Simulation summary

Sn3S4Te2 (space group No. 164) by r2SCAN+rVV10 -> volume of the conventional unit cell (9 atoms) 234.6 Å³, volume per atom 26.07 Å³
anatase-type ZrO2 by MACE-MPA-0 (machine-learned potential) -> cell volume 179.9 Å³, number of formula units Z 4, volume per atom 14.99 Å³